{"formula": "cadmium monosulfide", "sg": "P4₂/mnm, #136", "experiment": "CdS (α (hexagonal), P63mc): formation enthalpy = -162 kJ/mol, or -0.84 eV/atom (298 K)", "xc": "r2SCAN+rVV10", "formation energy [eV/atom]": -0.74}
{"formula": "MoNiP", "sg": "Pnma, #62", "xc": "r2SCAN", "unscreened plasma energy of free electrons [eV]": 3.17, "least unscreened plasma energy over polarisations [eV]": 3.06, "lowest plasmon [eV]": 23.33, "sunlight absorbed by an opaque piece [%]": 46, "daylight through a 10 nm film [%]": 22, "width of hyperbolic range [eV]": 0.00}